Computed values

## WMoRuNi in Pmm2, -1.6% uniaxial strain along [010]
LDA results
density of states within about 0.2 eV of the Fermi energy: 0.959 states/eV per atom
mean Fermi velocity ⟨v$_{F}$⟩: 3.352 10⁵ m/s

## Rb6GaP2 in Ibam
r2SCAN results
atomic volume: 53.3 Å³/atom

## TiMg$_{6}$O$_{8}$ in Fm$\bar{3}$m, cubic
CAM-B3LYP results
calculated minimum direct band gap: 8.828 eV

## Ga$_{2}$AlZn$_{3}$Y$_{3}$La$_{3}$ in Imm2, orthorhombic
r2SCAN+SOC results
atomic volume: 24.9 Å³/atom

## Bi2ZnNiO6 in P21/c
r2SCAN+U results
ρ × λ (worst axis): 878 ×10⁻¹⁶ Ω m²

## Sb$_{2}$Te$_{2}$S in R$\bar{3}$m, rhombohedral, hydrogen interstitial defect, growth conditions most conducive to defect formation
r2SCAN+rVV10 with HSE06 band edges results
formation energy (E$_{F}$ = E$_{g}$/2): 1.52 eV

## CrRbF$_{6}$ in R$\bar{3}$, rhombohedral, biaxially strained by -3.6% in the (0001) plane
HSE06 results
net magnetization: 0.12 μB/atom

## LaNi2Rh3 in P6/mmm
r2SCAN results
width of the hyperbolic region: 0.00 eV
mean ε2 over 800–2500 nm (interband only, no Drude term): 54

## W$_{2}$AcTlO$_{8}$ in C2/c, monoclinic
r2SCAN results
E above hull: 0.0 meV per atom
crystal binding energy relative to isolated atoms: 6.27 eV per atom
density: 8.49 g/cm³
energy of formation including the spin-orbit interaction: -2.558 eV per atom

## NbRh in P4/mmm, +1.6% biaxial strain in the (100) plane, other dimensions held
r2SCAN results
frequency of the lowest Γ-point optical mode (negative values denote imaginary frequencies): 140.1 cm-1

## BiLa$_{2}$AsO$_{6}$ in Cmc2$_{1}$, orthorhombic
r2SCAN results
distance between the nearest arsenic and oxygen atoms: 1.79 angstrom
distance between the nearest bismuth and oxygen atoms: 2.12 angstrom
distance between the nearest lanthanum and oxygen atoms: 2.39 angstrom

## Zn$_{2}$SiTe$_{4}$ in I$\bar{4}$2m, tetragonal, for T = 300 K
r2SCAN+rVV10 results
frequency ω at which the normalized cumulative κ$_{L}$ of 100 nm grains reaches 50%: 39 cm-1
frequency ω at which the normalized cumulative κ$_{L}$ of 100 nm grains reaches 90%: 75 cm-1

## ZnCoMn in P3m1, trigonal
r2SCAN results
magnitude of e²qQ/h at the Co site: 37.3 MHz
highest NQR transition frequency for Co: 7.99 MHz
Zn-site V$_{zz}$: 3.54 ×10²¹ V/m²
EFG asymmetry (Zn): 0.00
magnitude of e²qQ/h at the Zn site: 10.4 MHz
highest NQR transition frequency for Zn: 3.13 MHz

## Ga$_{4}$Ir$_{3}$La in P4/mmm, tetragonal
r2SCAN results
D(E$_{F}$): 0.59 per eV per atom

## Zn2In2S5 in R3m
HSE06 + SOC results
S (undoped, 600 K): -426 μV K⁻¹
S (undoped, 900 K): -270 μV K⁻¹

## ZrPuRb$_{2}$Se$_{4}$ in P2/m, monoclinic
r2SCAN+rVV10 results
electronic density of states N(E$_{F}$) with SO coupling: 0.42 per eV per atom

## PtMn$_{4}$Zr$_{5}$ in P4/mmm, tetragonal
r2SCAN results
zirconium 4d density of states at the Fermi energy per eV per zirconium atom: 0.98
manganese 3d density of states at the Fermi energy per eV per manganese atom: 1.01
platinum 5d density of states at the Fermi energy per eV per platinum atom: 0.27

## double perovskite IrMgLa$_{2}$O$_{6}$, neutral oxygen vacancy defect, under oxygen-rich conditions
PBEsol results
formation energy: 4.03 eV

## Pb3SnHgSe5 in R3m
PET-OMat-S (machine-learned potential) results
heat of formation: -0.43 eV per atom

## ordered TiBr$_{0.5}$Cl$_{1.5}$ in Pmn2$_{1}$, orthorhombic
r2SCAN+U+rVV10 results
atomic volume: 24.2 Å³/atom

## EuLa$_{3}$Po$_{4}$ in Pm$\bar{3}$m, cubic
PBEsol results
K$_{0}$: 50 GPa

## KY(NH2)4 in C2/c
r2SCAN results
electron effective mass m*: 0.50 m0

## dysprosium iridium oxide Dy6IrO12 in #148
r2SCAN shifted to the HSE06 gap results
long-wavelength refractive index: 2.23
high-frequency relative permittivity: 4.97
refractive index at a wavelength of 589 nm: 2.57
zero-frequency electronic birefringence Δn(0): 0.041
birefringence value (Δn) at λ = 589 nm: 0.088
E$_{onset}$ (direct absorption, α = 1/μm): 2.22 eV

## AmIBr in Pnma
HSE06 results
calculated direct band gap: 2.10 eV